DFT results

Within r2SCAN+rVV10, SbSCl9 [C2/m] is found to have a formation energy of -0.69 eV per atom.
Within r2SCAN shifted to the HSE06 gap, LaP2 [Cc] is found to have a theoretical onset above band gap of 0.39 eV, an onset of direct absorption at 10 per μm of 1.82 eV, a direct absorption at 589 nm of 22 per μm and an efficiency of an ideal solar cell 0.5 μm thick by direct absorption of 21.6 %.
Within r2SCAN meta-GGA, chalcopyrite AgGaSe₂ is found to have a formation energy of -0.54 eV per atom. As measured, it has a formation enthalpy of -239.4 kJ/mol (298 K, EMF).
HfNbC [R3m] (on the lattice of TiNbC) was studied in SCAN, where its density of states within about 0.2 eV of the Fermi level equals 0.600 states/eV per atom and its mean Fermi velocity equals 4.149 10⁵ m/s.
CsNb(PO₄)₂ [C2/m] was studied in r2SCAN meta-GGA, where its electron Frohlich coupling equals 5.19, its electron polaron binding equals 345 meV, its hole Frohlich coupling equals 9.51 and its mean longitudinal polar phonon equals 66 meV.
Within r2SCAN+U, RuWO₄ [P4̄2₁m] is found to have a bulk modulus of 278 GPa.
a film of BaMg₂As₂(0001) on La₂Hf₂O₇(110) was studied in r2SCAN+rVV10 with HSE06 band edges, where its valence offset (film less substrate) equals 3.46 eV and its conduction offset (film less substrate) equals -0.869 eV.
Within r2SCAN meta-GGA, La₂Ag₂Au₃ [Cmcm] is found to have an electrons per atom (filled shells, La 5d) of 2.2, a band centre from the Fermi level (filled shells, La 5d) of -2.60 eV, an electrons per atom (filled shells, La 4f) of 0.2, a band centre from the Fermi level (filled shells, La 4f) of -2.30 eV, an electrons per atom (filled shells, Ag 4d) of 9.8 and a band centre from the Fermi level (filled shells, Ag 4d) of -4.86 eV.
Rb2FeGaSe4 [Fddd] was studied in r2SCAN+rVV10, where its electrons per atom (filled shells, Ga 4p) equals 1.9, its electrons per atom (filled shells, Se 4p) equals 4.8 and its band centre from the valence band top (filled shells, Se 4p) equals -2.00 eV.
Within HSE06 hybrid DFT, Ca incorporated on the Si site in a-SiO₂ (mean over sites) (remark: this method missed its lab check; a learned potential made the glass; HSE06 spreads holes too much in silica) is found to have a vertical level above valence band (charge -1 to 0) of 1.24 eV, a vertical level below conduction band (charge -1 to 0) of 6.25 eV, a vertical level above valence band (charge -1 to -2) of 5.68 eV, a vertical level below conduction band (charge -1 to -2) of 1.81 eV, a vertical level above valence band (charge -2 to -1) of 2.40 eV and a vertical level below conduction band (charge -2 to -1) of 5.07 eV.
a-Si-Mg-O (cation ratio Si:Mg = 58:42) was studied in r2SCAN+rVV10 (remark: a learned potential made the glass), where its Cahill-Pohl minimum thermal conductivity at 300 K equals 1.2 W/(m K), its Cahill-Pohl minimum thermal conductivity at high temperature equals 1.4 W/(m K), its longitudinal speed of sound equals 6.59 km/s and its transverse speed of sound equals 3.67 km/s.
Within r2SCAN with HSE06 band edges, C on O's site in ZrO2 [Pca21] (site 4a at 0.13 0.43 0.36) (remark: further charges may be stable) is found to have a unpaired electrons (charge +4) of 0.00, a unpaired electrons (charge +3) of 1, a unpaired electrons (charge +2) of 0.00, a unpaired electrons (charge +1) of 1, a unpaired electrons (charge -1) of 1 and a unpaired electrons (charge -2) of 0.00.
SmBO₃ [Pnma] was studied in r2SCAN meta-GGA (remark: 4f moments left out), where its magnetic moment equals 0.00 μB per atom.
a film of cubic CdS(100) on Ga₄GeO₈(001), coincidence cell 2 was studied in r2SCAN+rVV10, where its work of separation equals 1.07 J/m², its shortest distance across equals 2.18 Å and its interface dipole equals -0.00726 eV.
Within r2SCAN meta-GGA, YPd₄In₂Ga [R3̄m] is found to have an electrons per atom (filled shells, In 5p) of 2.1, a band centre from the Fermi level (filled shells, In 5p) of -3.23 eV, an electrons per atom (filled shells, Ga 4s) of 1.1, a band centre from the Fermi level (filled shells, Ga 4s) of -7.31 eV, an electrons per atom (filled shells, Ga 4p) of 2.1 and a band centre from the Fermi level (filled shells, Ga 4p) of -3.98 eV.
Li₂PtH₆ [Fm3̄m] (+2% uniaxial strain along [110]) was studied in HSE06+BSE, where its energy of the lowest bright exciton equals 4.802 eV and its refractive index at 589 nm with excitons equals 2.252.